Simulation summary

- PtGaGe (F-43m): r2SCAN V/N 17.7 Å^3/atom
- Li2BaMnV2O8 (P-3), at a temperature of 300 K: r2SCAN+U median free path of the heat carriers 22 nm, median velocity of the phonons responsible for heat conduction 2.9 km s⁻¹, median τ_ph (heat carriers) 7.3 ps
- Ge2P2Te5 (P-3m1): rVV10 bulk modulus B_0 41 GPa
- V2O3F (Cmcm), at a temperature of 600 K: r2SCAN+U cubic force at classical thermal amplitudes (% of harmonic) 21, percent 4-phonon contribution to τ⁻¹ of heat-carrying phonons 8, off-diagonal contribution to lattice thermal conductivity in percent 7